DFT results

According to r²SCAN, Cd2Zn3S4Se (space group I-4m2) has a volume of the unit cell of 446.6 Å³, a number of atoms in the cell of 20 and a volume per atom of 22.33 Å³. According to r²SCAN, Pb$_{2}$MgWO$_{6}$ (PMW) (space group Fm-3m) has a volume of the unit cell (40 atoms) of 506.4 Å³. According to r²SCAN, Mn$_{2}$Fe$_{2}$GeAs (space group Pmma) has a volume of the unit cell of 173.0 Å³ and a number of formula units Z of 2. At the AM05 level, ZnRu$_{2}$B$_{2}$ (space group P4/mbm) shows a volume of the unit cell of 100.7 Å³ and a number of atoms in the cell of 10. At the PET-OMAD-S (machine-learned potential) level, Y3In5N8 (space group Cmm2) shows a volume of the unit cell (32 atoms) of 422.8 Å³. According to r²SCAN, U4B3C5 (space group Pmm2) has a volume of the unit cell of 139.1 Å³ and a number of formula units Z of 1. At the r²SCAN level, CsLuF$_{4}$ (space group P2$_{1}$/c) shows a volume of the unit cell of 235.3 Å³, a number of atoms in the cell of 12 and a volume per atom of 19.61 Å³. At the r²SCAN level, RhCu$_{4}$Zn$_{5}$ (space group P4/mmm) shows a volume of the unit cell of 126.3 Å³ and a number of formula units Z of 1. According to PBEsol, BaGe$_{2}$O$_{5}$ (barium digermanate) (space group P-1) has a volume of the unit cell (Z = 2) of 198.1 Å³ and a volume per atom of 12.38 Å³. According to r2SCANh, calcite-type scandium orthoborate (space group R-3c) has a volume of the unit cell (hexagonal axes, 30 atoms) of 298.8 Å³. According to HSE06, O3-potassium chromite has a volume of the unit cell (hexagonal axes) of 143.4 Å³ and a number of atoms in the cell of 12. According to PBEsol, Ca$_{12}$Sn$_{3}$SiO$_{4}$ (space group Im-3m) has a volume of the unit cell (40 atoms) of 857.5 Å³. According to r²SCAN, CsPt4Si4 (space group I4/m) has a volume of the unit cell (18 atoms) of 338.8 Å³. At the r²SCAN level, Li$_{2}$RhO$_{3}$ (lithium rhodate(IV)) (space group Immm) shows a volume of the unit cell of 104.3 Å³ and a number of atoms in the cell of 12. According to PBEsol, Fe$_{5}$NiSi$_{2}$ (space group P-4m2) has a volume of the unit cell of 85.43 Å³ and a number of atoms in the cell of 8. At the PBE level, Ca2TiPbO6 (space group P4/mmm) shows a volume of the unit cell (Z = 1) of 135.2 Å³. At the r2SCAN+rVV10 level, 2H-carborundum (space group P6$_{3}$mc) shows a volume of the unit cell (Z = 2) of 41.24 Å³. At the PBEsol level, CoNi$_{2}$Al$_{3}$ (space group P2/m) shows a volume of the unit cell (Z = 2) of 139.0 Å³. According to r2SCANh, KLiSn$_{2}$Te$_{3}$ (space group Pmn2$_{1}$) has a volume of the unit cell (Z = 2) of 454.7 Å³. At the r²SCAN level, Co$_{6}$PdPt (space group P-6m2) shows a volume of the unit cell of 95.52 Å³ and a number of atoms in the cell of 8. At the HSE06+D3 level, ScBiH$_{2}$ClI$_{3}$ (space group P3m1) shows a volume of the unit cell of 392.4 Å³, a number of atoms in the cell of 16 and a volume per atom of 24.52 Å³. At the r2SCAN+rVV10 level, NaB$_{3}$H$_{8}$ (sodium octahydridotriborate) (space group Pmmn) shows a volume of the unit cell (Z = 2) of 202.6 Å³. According to PET-OMat-S (machine-learned potential), RbAg$_{4}$In$_{6}$ (space group P-6m2) has a volume of the unit cell (Z = 1) of 278.3 Å³. At the LDA level, Li$_{2}$SrO$_{2}$ (space group P-3m1) shows a volume of the unit cell (5 atoms) of 57.68 Å³ and a volume per atom of 11.54 Å³. According to PBEsol, Ba2CaO3 (space group P-3m1) has a volume of the unit cell of 109.0 Å³ and a number of formula units Z of 1. At the r²SCAN level, Cd$_{3}$Hg$_{4}$STe$_{6}$ (space group R3m) shows a volume of the unit cell (hexagonal axes) of 1427 Å³ and a number of atoms in the cell of 42. At the r²SCAN level, SrZnSn (space group P-6m2) shows a volume of the unit cell of 85.80 Å³ and a number of atoms in the cell of 3. According to rVV10, half-Heusler titanium cobalt antimonide (space group F-43m) has a volume of the unit cell of 208.3 Å³ and a number of atoms in the cell of 12. According to r²SCAN, BaTeO$_{2}$(SO$_{4}$) (space group P-42$_{1}$m) has a volume of the unit cell (18 atoms) of 303.3 Å³. At the r2SCAN+rVV10 level, Rb$_{2}$HfS$_{4}$ (space group Pbca) shows a volume of the unit cell of 1530 Å³ and a number of formula units Z of 8. At the HSE06 level, K4InBr5 (space group I4/m) shows a volume of the unit cell (20 atoms) of 744.1 Å³. At the SevenNet-0 (machine-learned potential) level, TiPtCu2 (space group Cmcm) shows a volume of the unit cell (16 atoms) of 223.0 Å³.